Calculated properties

r²SCAN predicts that Ti$_{6}$CuTe$_{2}$ [P$\bar{6}$2m] has an energy above hull (E$_{hull}$) of 27 meV/atom, a cohesive energy of 4.47 eV per atom, a DOS at the Fermi level of 0.52 per eV per atom, an unenhanced Sommerfeld coefficient γ of 10.98 mJ/(mol K²), a density ρ of 6.35 g/cm³ and a SOC-corrected formation energy of -0.401 eV per atom. r²SCAN predicts that MgZrCr [P4/nmm] has an energy above hull (E$_{hull}$) of 76 meV/atom, a cohesive energy of 3.57 eV per atom, a DOS at the Fermi level of 0.54 per eV per atom, an unenhanced Sommerfeld coefficient γ of 3.84 mJ/(mol K²) and a density ρ of 4.71 g/cm³. r²SCAN gives HfZr$_{3}$CN$_{3}$ [Pm$\bar{3}$m] an energy above hull (E$_{hull}$) of 30 meV/atom, a cohesive energy of 7.40 eV per atom, a DOS at the Fermi level of 0.29 per eV per atom, an unenhanced Sommerfeld coefficient γ of 5.36 mJ/(mol K²), a density ρ of 8.62 g/cm³ and a SOC-corrected formation energy of -1.721 eV per atom. r2SCAN+rVV10, quasi-harmonic to first order, at constant pressure, with the electrons' part, if any gives CdIn$_{2}$SnSb$_{4}$ [I$\bar{4}$2m] a r2SCAN isobaric heat capacity at 300 K of 193.6 J/(mol K). PBEsol+DMFT gives a (010) film of Ti4Fe2As3 (about 11 Å thick ({10-10} on the underlying hexagonal axes), with Hf for the outermost Ti) a γ of 46.863 mJ/(mol K²). r²SCAN predicts that Mn2In9 [P21/c] has an energy above hull (E$_{hull}$) of 47 meV/atom, a cohesive energy of 2.54 eV per atom, a DOS at the Fermi level of 0.52 per eV per atom, an unenhanced Sommerfeld coefficient γ of 13.6 mJ/(mol K²) and a density ρ of 7.30 g/cm³. r²SCAN gives Mn$_{3}$Zn$_{11}$ [Immm] an energy above hull (E$_{hull}$) of 56 meV/atom, a cohesive energy of 1.88 eV per atom, a DOS at the Fermi level of 0.30 per eV per atom, an unenhanced Sommerfeld coefficient γ of 10.1 mJ/(mol K²) and a density ρ of 7.15 g/cm³. r2SCAN+rVV10 gives CrNb$_{2}$S$_{6}$ [C2/m] a lattice vibrational entropy at 50 K of 22.5 J/(mol K), a lattice vibrational entropy at 100 K of 68.4 J/(mol K), a lattice vibrational entropy at 200 K of 165.6 J/(mol K), a lattice vibrational entropy at 298 K of 240.3 J/(mol K), a lattice vibrational entropy at 600 K of 387.0 J/(mol K) and a lattice vibrational entropy at 1000 K of 499.5 J/(mol K). r²SCAN gives Gd$_{3}$BiO$_{3}$ [C2/m] a lattice vibrational entropy at 50 K of 30.1 J/(mol K), a lattice vibrational entropy at 100 K of 81.2 J/(mol K), a lattice vibrational entropy at 200 K of 163.1 J/(mol K), a lattice vibrational entropy at 298 K of 221.2 J/(mol K), a lattice vibrational entropy at 600 K of 335.3 J/(mol K) and a lattice vibrational entropy at 1000 K of 422.8 J/(mol K). PBEsol+DMFT gives Rh2Ni [C2/m] (on the lattice of Co2Ni) a γ of 16.572 mJ/(mol K²). r²SCAN gives NiAu$_{8}$ [I4/mmm] an energy above hull (E$_{hull}$) of 46 meV/atom, a cohesive energy of 3.51 eV per atom, a DOS at the Fermi level of 0.36 per eV per atom, an unenhanced Sommerfeld coefficient γ of 7.56 mJ/(mol K²), a density ρ of 17.95 g/cm³ and a SOC-corrected formation energy of 0.039 eV per atom. r²SCAN gives ScNiPtIn [F$\bar{4}$3m] an energy above hull (E$_{hull}$) of 45 meV/atom, a cohesive energy of 4.94 eV per atom, a DOS at the Fermi level of 0.46 per eV per atom, an unenhanced Sommerfeld coefficient γ of 4.32 mJ/(mol K²), a density ρ of 10.45 g/cm³ and a SOC-corrected formation energy of -0.734 eV per atom. r²SCAN predicts that TiIrAl$_{5}$ [P4/mmm] has an energy above hull (E$_{hull}$) of 35 meV/atom, a cohesive energy of 4.86 eV per atom, a DOS at the Fermi level of 0.40 per eV per atom, an unenhanced Sommerfeld coefficient γ of 6.58 mJ/(mol K²), a density ρ of 5.51 g/cm³ and a SOC-corrected formation energy of -0.598 eV per atom. PBEsol+DMFT gives a sheet of RuI3 [P-31m] (1 layer) a γ of 31.056 mJ/(mol K²). r²SCAN gives ZrPdAl [P6$_{3}$/mmc] an energy above hull (E$_{hull}$) of 57 meV/atom, a cohesive energy of 5.20 eV per atom, a DOS at the Fermi level of 0.54 per eV per atom, an unenhanced Sommerfeld coefficient γ of 3.84 mJ/(mol K²) and a density ρ of 7.23 g/cm³. r2SCAN+rVV10 gives Y$_{8}$Sn$_{3}$Te$_{4}$S [R$\bar{3}$m] an energy above hull (E$_{hull}$) of 32 meV/atom, a cohesive energy of 5.09 eV per atom, a DOS at the Fermi level of 0.27 per eV per atom, an unenhanced Sommerfeld coefficient γ of 10.1 mJ/(mol K²), a density ρ of 5.84 g/cm³ and a SOC-corrected formation energy of -1.446 eV per atom. PBEsol+DMFT predicts that W$_{2}$Co [I4/mcm] has a γ of 7.215 mJ/(mol K²). PBEsol+DMFT gives CoPdNi$_{4}$B$_{2}$ [Pm] a γ of 24.760 mJ/(mol K²). PET-OMat, by thermodynamic integration gives Ho$_{3}$Cu$_{3}$AlSi$_{2}$ [Cmc2$_{1}$] a melting temperature from a universal interatomic potential of 1293 K, a ΔH$_{fus}$ (uMLIP) of 189.0 kJ/mol and a relative volume change upon melting from a universal machine-learning interatomic potential of 4.5 %. r²SCAN gives Y$_{2}$O$_{2}$(SeO$_{4}$) [I4$_{1}$/acd] a lattice vibrational entropy at 50 K of 9.0 J/(mol K), a lattice vibrational entropy at 100 K of 39.6 J/(mol K), a lattice vibrational entropy at 200 K of 108.9 J/(mol K), a lattice vibrational entropy at 298 K of 169.2 J/(mol K), a lattice vibrational entropy at 600 K of 301.5 J/(mol K) and a lattice vibrational entropy at 1000 K of 409.5 J/(mol K). r²SCAN predicts that La$_{2}$AsSe [P4/mmm] has an entropy at 298.15 K of 157.68 J/(mol K). r²SCAN gives Pd$_{2}$IrTe$_{2}$ [Ibam] an energy above hull (E$_{hull}$) of 75 meV/atom, a cohesive energy of 4.23 eV per atom, a DOS at the Fermi level of 0.29 per eV per atom, an unenhanced Sommerfeld coefficient γ of 3.45 mJ/(mol K²), a density ρ of 11.15 g/cm³ and a SOC-corrected formation energy of -0.238 eV per atom. r2SCAN+rVV10 predicts that Ca$_{2}$AsI [R$\bar{3}$m] has a C$_{V}$ at 50 K of 39.2 J/(mol K), a C$_{V}$ at 100 K of 71.6 J/(mol K), a C$_{V}$ at 200 K of 90.8 J/(mol K), a C$_{V}$ at 298 K of 95.6 J/(mol K), a C$_{V}$ at 600 K of 98.8 J/(mol K) and a C$_{V}$ at 1000 K of 99.2 J/(mol K). PBEsol+DMFT predicts that MgHfPd$_{2}$ [Fm$\bar{3}$m] ((111) biaxial strain, ε = +1%) has a γ of 5.544 mJ/(mol K²). r²SCAN predicts that KGeON [Pca21] has a lattice vibrational entropy at 50 K of 6.0 J/(mol K), a lattice vibrational entropy at 100 K of 24.0 J/(mol K), a lattice vibrational entropy at 200 K of 59.2 J/(mol K), a lattice vibrational entropy at 298 K of 87.2 J/(mol K), a lattice vibrational entropy at 600 K of 146.8 J/(mol K) and a lattice vibrational entropy at 1000 K of 195.2 J/(mol K). PBEsol+DMFT predicts that Mo$_{2}$ZrS$_{3}$Te$_{3}$ [P3m1] has a γ of 10.206 mJ/(mol K²). r²SCAN predicts that BaSr$_{6}$Ca$_{5}$ [Immm] has an energy above hull (E$_{hull}$) of 35 meV/atom, a cohesive energy of 1.91 eV per atom, a DOS at the Fermi level of 1.10 per eV per atom, an unenhanced Sommerfeld coefficient γ of 31.1 mJ/(mol K²) and a density ρ of 2.32 g/cm³. PBEsol+DMFT predicts that Lu$_{3}$Ru$_{2}$Al [P4/mmm] (-3.6% biaxial strain parallel to (001), zero out-of-plane strain) has a γ of 6.840 mJ/(mol K²). r²SCAN predicts that NbIr2Cu [I4/mmm] has an energy above hull (E$_{hull}$) of 61 meV/atom, a cohesive energy of 6.57 eV per atom, a DOS at the Fermi level of 0.52 per eV per atom, an unenhanced Sommerfeld coefficient γ of 4.92 mJ/(mol K²), a density ρ of 15.53 g/cm³ and a SOC-corrected formation energy of -0.425 eV per atom. r2SCAN, harmonic, at constant volume predicts that Fr2CsH3 [P-3m1] has a harmonic vibrational heat capacity at 298 K calculated with r2SCAN of 121.8 J/(mol K). r²SCAN gives Cr2CoRh [I4/mmm] an energy above hull (E$_{hull}$) of 113 meV/atom, a cohesive energy of 4.25 eV per atom, a DOS at the Fermi level of 0.86 per eV per atom, an unenhanced Sommerfeld coefficient γ of 8.08 mJ/(mol K²) and a density ρ of 8.55 g/cm³. r²SCAN gives Sc$_{3}$CoPd [Fmmm] an energy above hull (E$_{hull}$) of 95 meV/atom, a cohesive energy of 4.60 eV per atom, a DOS at the Fermi level of 0.45 per eV per atom, an unenhanced Sommerfeld coefficient γ of 5.35 mJ/(mol K²) and a density ρ of 5.41 g/cm³.